| crystal | symmetry | case | method | remark | result |
|---|---|---|---|---|---|
| silicon-carbon-oxygen-hydrogen glass (24 at.% Si, 52 at.% C, 5 at.% O and 19 at.% H, 2.405 g/cc) | - | - | r2SCAN+rVV10 | a learned potential made the glass | tensile modulus 185.096 GPa; average bond distance 1.757 angstrom; formation energy per atom 0.077 eV/atom; hydrostatic pressure 2.114 GPa |
| SiN:H glass (53 at.% Si, 31 at.% N and 16 at.% H, 2.322 g/cc) | - | - | r2SCAN+rVV10 | a learned potential made the glass | tensile modulus 122 GPa; average atomic coordination 3.62; average bond distance 1.975 angstrom; formation energy per atom -0.453 eV/atom; hydrostatic pressure -2.1 GPa |
| rutile niobium dioxide | P4_2/mnm, tetragonal | spin polarization neglected | r²SCAN | - | tensile modulus 268 GPa |
| Zr3AuC2 | P6_3/mmc, hexagonal | - | r²SCAN | - | tensile modulus 189 GPa; Poisson's ratio ν 0.31; D_calc 8.71 g/cm3; bulk modulus (K) 167 GPa |
| SiN:H glass (42 at.% Si, 35 at.% N and 23 at.% H, 2.465 g/cc) | - | - | r2SCAN+rVV10 | a learned potential made the glass | tensile modulus 145.124 GPa; average bond distance 1.849 angstrom; formation energy per atom -0.598 eV/atom; hydrostatic pressure 1.024 GPa |
| Si:H glass (58 at.% Si and 42 at.% H, 1.923 g/cc) | - | - | r2SCAN+rVV10 | a learned potential made the glass | tensile modulus 59.826 GPa; average atomic coordination 3.998; average bond distance 2.332 angstrom; formation energy per atom 0.179 eV/atom; hydrostatic pressure 2.591 GPa |
| amorphous C54Si46 at 2.441 g/cm³ | - | - | r2SCAN+rVV10 | a learned potential made the glass | tensile modulus 216.210 GPa; average bond distance 1.904 angstrom; formation energy per atom 0.335 eV/atom; hydrostatic pressure -10.303 GPa |
| SiN:H glass (42 at.% Si, 32 at.% N and 26 at.% H, 2.024 g/cc) | - | - | r2SCAN+rVV10 | a learned potential made the glass | tensile modulus 84.744 GPa; average bond distance 1.886 angstrom; formation energy per atom -0.520 eV/atom; hydrostatic pressure -1.795 GPa |
| SiBN:H glass (22 at.% Si, 27 at.% B, 27 at.% N and 24 at.% H, 2.616 g/cc) | - | - | r2SCAN+rVV10 | a learned potential made the glass | tensile modulus 218.721 GPa; average bond distance 1.741 angstrom; formation energy per atom -0.393 eV/atom; hydrostatic pressure 10.502 GPa |
| PdTa4S8 | P63/mmc | - | r²SCAN | - | tensile modulus 105 GPa; Poisson's ratio ν 0.28; D_calc 7.49 g/cm3; bulk modulus (K) 71.5 GPa |
| SiC0.724 glass (2.658 g/cc) | - | - | r2SCAN+rVV10 | a learned potential made the glass | tensile modulus 228 GPa; average bond distance 1.994 angstrom; formation energy per atom 0.201 eV/atom; hydrostatic pressure -6.3 GPa |
| SiCN:H glass (46 at.% Si, 11 at.% C, 28 at.% N and 15 at.% H, 2.765 g/cc) | - | - | r2SCAN+rVV10 | a learned potential made the glass | tensile modulus 204 GPa; average bond distance 1.882 angstrom; formation energy per atom -0.434 eV/atom; hydrostatic pressure 1.4 GPa |